According to r2SCAN+rVV10 with HSE06 band edges, the scandium self-interstitial (Scᵢ) in Sc₃GaTe₆ (space group Cmc2₁) (growth conditions most conducive to defect formation) (remark: further charges may be stable) has an E_f(q = +3, EF = E_VBM) of 1.12 eV, an E_f(q = +2, EF = E_VBM) of 1.23 eV and an E_f(q = +1, EF = E_VBM) of 1.90 eV. According to r2SCAN+rVV10 with HSE06 band edges, iron replacing lithium (Fe_Li) in LiBaAs (space group P6̄m2) (growth conditions most conducive to defect formation) has an E_f(q = +2, EF = E_VBM) of 0.59 eV, an E_f(q = +1, EF = E_VBM) of 0.04 eV, an E_f(q = 0, EF = E_VBM) of 1.06 eV and an E_f(q = -1, EF = E_VBM) of 2.54 eV. According to r2SCAN with HSE06 band edges, a missing arsenic atom (V_As) in GaAl₂As₃ (space group Cc) (Wyckoff site 4a, (x, y, z) = (0.37, 0.42, 0.12), atomic chemical potentials minimizing the defect formation energy) (remark: further charges may be stable) has an E_f(q = +3, EF = E_VBM) of 1.89 eV, an E_f(q = +2, EF = E_VBM) of 2.16 eV, an E_f(q = +1, EF = E_VBM) of 2.25 eV, an E_f(q = 0, EF = E_VBM) of 3.20 eV, an E_f(q = -1, EF = E_VBM) of 4.24 eV and an E_f(q = -2, EF = E_VBM) of 5.96 eV. At the r2SCAN with HSE06 band edges level, praseodymium replacing scandium (Pr_Sc) in scheelite-type scandium vanadate (growth conditions most conducive to defect formation) (remark: further charges may be stable) shows an E_f(q = 0, EF = E_VBM) of 0.99 eV.